{"compound": "P-containing Σ = 5 (310) CSL boundary in Pd", "method": "VASP (PBEsol)", "excess energy per unit grain boundary area [J/m^2]": -0.203, "solute segregation energy ΔE_seg [eV per solute]": -1.91, "E_seg of the least bound solute [eV]": -1.91}
{"compound": "Al Σ5(310) GB with both Au and Y", "method": "Our DFT code (PBE)", "excess energy per unit grain boundary area [J/m^2]": -0.747, "work of separation [J/m^2]": 1.99, "solute segregation energy ΔE_seg [eV per solute]": -0.993}